crystal; symmetry; system; method; result
Ta2Sn2S6TeSe; Cm; -; r²SCAN; mean distance from the Sn site to its first shell of neighbours 2.827 Å
Y6MnSi2S14; P3; (10-10) surface, ending in half a plane of Mn over S, from the bulk band edges; r²SCAN; surface electron affinity 3.12 eV